When Y2MgAl [P4/mmm] is calculated with DFT (r2SCAN), the unit cell volume (Z = 1) is 101.5 Å³ and the volume per atom is 25.38 Å³.
When Rh3Ir [I4/mmm] is calculated with DFT (PBEsol), the unit cell volume is 109.0 Å³ and the number of atoms in the cell is 8.